As measured, B2 V1 (phase not stated) has a band gap of 0 eV (metallic, no gap). At the DFT-HSE06 level, B2 V1 in R-3m shows a calculated band gap of 0.00 eV.

According to DFT-r2SCAN, As1 Co8 Ga3 Mn4 in R-3m has an elastic constant (C11) of 362 GPa, an elastic constant (C12) of 130 GPa, an elastic constant (C13) of 99.5 GPa, an elastic constant (C33) of 397 GPa, an elastic constant (C44) of 88.7 GPa and an elastic constant (C14) of 38.9 GPa.

According to MACE-MPA-0+D3(BJ) (machine-learned potential), Ca3 O6 Se1 in R-3 has a shear modulus (Hill average) of 54.10 GPa, a Young's modulus (Hill average) of 141.7 GPa, an elastic constant C11 of 214.6 GPa, an elastic constant C12 of 86.48 GPa, an elastic constant C13 of 72.05 GPa and an elastic constant C33 of 226.2 GPa.

At the DFT-r2SCAN level, O5 Sc2 Sr2 in P4/mmm (-3% uniaxial strain along [100], other dimensions held) shows a mean electron mass of 0.75 electron masses.

At the r²SCAN+rVV10 level, Bi4 Ca1 La2 Sc1 in P2/m shows a nearest neighbours (Sc–Bi) of 3.08 Å, a nearest neighbours (Ca–Bi) of 3.19 Å and a nearest neighbours (La–Bi) of 3.24 Å.

According to DFT-r2SCAN, Au1 S8 Zr4 in F-43m has an interband ε2 (3 eV) of 8.1 and an interband ε2 (5 eV) of 6.9.

At the N12 level, Ag1 Bi3 Pt4 Sr2 in P-4m2 shows a calculated band gap of 0.00 eV.

According to DFT-HSE06, Ag1 Au1 In4 Yb2 in Amm2 (remark: doubtful) has a density of states within about 0.2 eV of the Fermi level of 0.252 states/eV per atom.

At the r²SCAN with HSE06 band edges level, the Tm_i defect in Ag1 Se2 Tm1 in P212121 (remark: From another starting structure this defect rearranged the whole cell, so a lower form exists, its energies are upper limits, and its levels may be wrong) shows a unpaired electrons outside 4f shells (charge +3) of 0.00, a unpaired electrons outside 4f shells (charge +2) of 1, a unpaired electrons outside 4f shells (charge +1) of 0.00 and a unpaired electrons outside 4f shells (charge 0) of 1.

At the DFT-r2SCAN level, Ca1 Cu1 Mg2 in P4/nmm shows a mean Bader basin volume (Ca) of 15.9 Å³, a mean Bader basin volume (Mg) of 18.3 Å³ and a mean Bader basin volume (Cu) of 40.7 Å³.

According to r²SCAN+U, CsMnVF6 in Imma has an energy of formation of -3.15 eV per atom.

According to SevenNet-0 (machine-learned potential), B2 In1 La2 N2 Ni1 in P-4m2 has a volume of 14.0 Å³ per atom.

At the r²SCAN+rVV10 level, Ba4 Cl2 Pd1 Pt1 in P2/m shows an electrons per atom (filled shells, Cl 3p) of 5.8 and a band centre from the Fermi level (filled shells, Cl 3p) of -5.97 eV.

According to r²SCAN+rVV10, Sb2 Se1 in C2/m has a shear modulus of 28.8 GPa, a Young's modulus of 74.5 GPa, a Poisson ratio of 0.29, a density of 6.52 g/cm³, a hydrostatic bulk modulus of 58.8 GPa and a universal anisotropy index of 4.5.

According to r²SCAN+rVV10, a trigonal BaMg2P2 (10-11)/rhombohedral Sr3P2O8 (01-15) stack has a work of separation of 0.72 J/m², a shortest distance across of 1.97 Å and an interface dipole of -0.04 eV.

At the DFT-HSE06 level, Au2CuSn in R3m (-1.5% biaxial strain in the (10-10) plane) shows a calculated band gap of 0.00 eV.

According to DFT-r2SCAN, Y3NS3 in Pnma has a bulk modulus of 74 GPa.

According to r²SCAN+U+rVV10, Br6 Cr1 Gd1 in C2 has a mean electron mass of 3.00 electron masses.

At the DFT-r2SCAN level, Nb1 V8 Zr3 in R3m shows a log moment slope with log volume of 6.39 and a hydrostatic bulk modulus of 108 GPa.

According to DFT-r2SCAN, Ag9Al2Sn in P4/mmm has a unscreened plasma energy of free electrons of 7.40 eV, a least unscreened plasma energy over polarisations of 6.90 eV, a plasmonic quality −ε1/ε2 at 633 nm of 2.3, a sunlight absorbed by an opaque piece of 19 %, a daylight through a 10 nm film of 39 % and a width of hyperbolic range of 0.00 eV.

According to r²SCAN+rVV10 with HSE06 band edges, the V_Sn defect in Ag2 Ba1 S3 Se1 Sn1 in P1 (in the growth that favours it most) (remark: further charges may be stable) has a formation energy with Fermi level at valence band top (charge -1) of 2.03 eV, a formation energy with Fermi level at valence band top (charge -2) of 2.16 eV and a formation energy with Fermi level at valence band top (charge -4) of 5.07 eV.

According to rVV10, C14H8Te2 in P21/c has a volume of 12.8 Å³ per atom.

According to DFT-r2SCAN, Cu8 Ga2 Si1 in C2/m has an elastic constant (C44) of 78.5 GPa, an elastic constant (C55) of 28.4 GPa, an elastic constant (C66) of 79.4 GPa, an elastic constant (C15) of -22.0 GPa, an elastic constant (C25) of 8.3 GPa and an elastic constant (C35) of 18.4 GPa.

At the DFT-r2SCAN level, Bi2 Mn1 Zr4 in I4/mcm shows a states at the Fermi level per eV per atom of its element (Zr 4d) of 0.58, a states at the Fermi level per eV per atom of its element (Mn 3d) of 0.27, a states at the Fermi level per eV per atom of its element (Bi 6s) of 0.005 and a states at the Fermi level per eV per atom of its element (Bi 6p) of 0.070.